{"formula": "Li2ScCu2Al intermetallic", "sg": "P3m1", "xc": "DFT-PBE", "density [g/cm³]": 3.74, "energy above competing phases [meV/atom]": 31, "cohesive energy [eV/atom]": 3.22, "states at Fermi level [per eV per atom]": 0.48}
{"formula": "LiGd6ZnAl2 intermetallic", "sg": "Cmm2", "xc": "DFT-PBE", "volume [Å³/atom]": 27}
{"formula": "S2 Se1 Zn3", "sg": "R3", "xc": "DFT-PBEsol", "hole mass (harmonic mean over directions) [m_e]": 0.363}
{"formula": "Ca2FeO4", "sg": "P21/c", "xc": "r²SCAN+U", "density [g/cm³]": 3.97}